Computed values

Task: estimate the DFT (r2SCAN) result for LaRh2Al2 (I4/mmm).
Answer: hyperbolic window width 0.00 eV and mean imaginary dielectric constant ε₂ due to interband transitions at wavelengths of 800 to 2500 nm 39

Q: What does DFT (r2SCAN) give for TbAu2Al2 (P4/nmm)?
A: The hyperbolic window width is 0.00 eV and the mean imaginary dielectric constant ε₂ due to interband transitions at wavelengths of 800 to 2500 nm is 28.

Task: estimate the DFT (r2SCAN) result for CrMo2 (P-3m1).
Answer: hyperbolic window width 0.00 eV and mean imaginary dielectric constant ε₂ due to interband transitions at wavelengths of 800 to 2500 nm 33

Q: What does DFT (r2SCAN) give for La3Ag2Au4 (C2/m)?
A: The hyperbolic window width is 0.00 eV and the mean imaginary dielectric constant ε₂ due to interband transitions at wavelengths of 800 to 2500 nm is 37.

Q: What does DFT (r2SCAN) give for Nb3PtV8 (R3m)?
A: The hyperbolic window width is 0.00 eV and the mean imaginary dielectric constant ε₂ due to interband transitions at wavelengths of 800 to 2500 nm is 56.

Task: estimate the DFT (r2SCAN) result for B6LaMo2 (Immm).
Answer: hyperbolic window width 0.00 eV and mean imaginary dielectric constant ε₂ due to interband transitions at wavelengths of 800 to 2500 nm 39

Task: estimate the DFT (r2SCAN) result for Mg4Rh5Ti (P4/mmm).
Answer: hyperbolic window width 0.00 eV and mean imaginary dielectric constant ε₂ due to interband transitions at wavelengths of 800 to 2500 nm 32

Task: estimate the DFT (r2SCAN) result for CaHfPt2 (P4/mmm).
Answer: hyperbolic window width 0.00 eV and mean imaginary dielectric constant ε₂ due to interband transitions at wavelengths of 800 to 2500 nm 30

Q: What does r2SCAN+rVV10 give for Ba2Sr4Sb3O2 (I4/mmm)?
A: The hyperbolic window width is 0.00 eV and the mean imaginary dielectric constant ε₂ due to interband transitions at wavelengths of 800 to 2500 nm is 4.0.

Q: What does DFT (r2SCAN) give for SrAu2Al2 (P4/nmm)?
A: The hyperbolic window width is 0.00 eV and the mean imaginary dielectric constant ε₂ due to interband transitions at wavelengths of 800 to 2500 nm is 45.

Task: estimate the DFT (r2SCAN) result for Ga7Pd5Y (Imm2).
Answer: hyperbolic window width 0.00 eV and mean imaginary dielectric constant ε₂ due to interband transitions at wavelengths of 800 to 2500 nm 53

Task: estimate the DFT (r2SCAN) result for CaHf2Ir3 (P4/mmm).
Answer: hyperbolic window width 0.00 eV and mean imaginary dielectric constant ε₂ due to interband transitions at wavelengths of 800 to 2500 nm 34

Task: estimate the DFT (r2SCAN) result for AlGaMg4 (Amm2).
Answer: hyperbolic window width 0.00 eV and mean imaginary dielectric constant ε₂ due to interband transitions at wavelengths of 800 to 2500 nm 61

Task: estimate the DFT (r2SCAN) result for Mg3Pd2Sr (P6/mmm).
Answer: hyperbolic window width 0.00 eV and mean imaginary dielectric constant ε₂ due to interband transitions at wavelengths of 800 to 2500 nm 30

Task: estimate the DFT (r2SCAN) result for PdY4Zn3 (P4/mmm).
Answer: hyperbolic window width 0.00 eV and mean imaginary dielectric constant ε₂ due to interband transitions at wavelengths of 800 to 2500 nm 28

Task: estimate the DFT (r2SCAN) result for Co3Ga (Immm).
Answer: hyperbolic window width 0.00 eV and mean imaginary dielectric constant ε₂ due to interband transitions at wavelengths of 800 to 2500 nm 25

Q: What does DFT (r2SCAN) give for GaNi2SiY (P4/nmm)?
A: The hyperbolic window width is 0.00 eV and the mean imaginary dielectric constant ε₂ due to interband transitions at wavelengths of 800 to 2500 nm is 30.

Q: What does DFT (r2SCAN) give for Ag3Mg4Pd (P4/mmm)?
A: The hyperbolic window width is 0.00 eV and the mean imaginary dielectric constant ε₂ due to interband transitions at wavelengths of 800 to 2500 nm is 20.

Q: What does DFT (r2SCAN) give for CuGa2LaRh (P4/nmm)?
A: The hyperbolic window width is 0.00 eV and the mean imaginary dielectric constant ε₂ due to interband transitions at wavelengths of 800 to 2500 nm is 41.

Q: What does r2SCAN+rVV10 give for SrLa2P (R3m)?
A: The hyperbolic window width is 0.00 eV and the mean imaginary dielectric constant ε₂ due to interband transitions at wavelengths of 800 to 2500 nm is 26.

Task: estimate the DFT (r2SCAN) result for CuPt6Zn10 (P-31m).
Answer: hyperbolic window width 0.00 eV and mean imaginary dielectric constant ε₂ due to interband transitions at wavelengths of 800 to 2500 nm 51

Task: estimate the DFT (r2SCAN) result for As3Ca2PdRh4 (P-4m2).
Answer: hyperbolic window width 0.00 eV and mean imaginary dielectric constant ε₂ due to interband transitions at wavelengths of 800 to 2500 nm 33

Q: What does r2SCAN+rVV10 give for PdSTe (P3m1)?
A: The hyperbolic window width is 0.00 eV and the mean imaginary dielectric constant ε₂ due to interband transitions at wavelengths of 800 to 2500 nm is 53.

Q: What does DFT (r2SCAN) give for Ni9IrGa2 (P4/mmm)?
A: The hyperbolic window width is 0.00 eV and the mean imaginary dielectric constant ε₂ due to interband transitions at wavelengths of 800 to 2500 nm is 57.